DFT results

With PET-OMat-S (machine-learned potential), we obtain for Mo2Nb4Si3Ge [Imma] a formation enthalpy of -0.48 eV per atom.
Calculations on lithium orthoniobate [P2/c] with r2SCAN yield a formation enthalpy of -2.62 eV per atom.
Calculations on Pt5PdTe12 [C2/m] with r²SCAN+rVV10 yield a formation enthalpy of -0.40 eV per atom.
With r2SCAN, we obtain for SnZr6Si2 [Immm] a formation enthalpy of -0.65 eV per atom.
Calculations on SnCd4Te5 [Imm2] with PET-OMat-S (machine-learned potential) yield a formation enthalpy of -0.37 eV per atom.
Calculations on SnPd2Y2 [Cmmm] with r2SCAN yield a formation enthalpy of -0.95 eV per atom.
Calculations on Ni15TiSb4 [P4/mmm] with r2SCAN yield a formation enthalpy of -0.16 eV per atom.
Calculations on (S12)(CO2) [C2/m] with HSE06+D3 yield a formation enthalpy of -0.24 eV per atom.